Simulation summary

With a dielectric-dependent hybrid + spin-orbit coupling, we obtain for Sr0.5Ca0.5SnO3/YGa0.25In0.75O3 on PbSnO3(001) (remark: this method failed a lab check: barrier for electrons) a conduction-band offset (YGa0.25In0.75O3 minus Sr0.5Ca0.5SnO3) of 1.32 eV.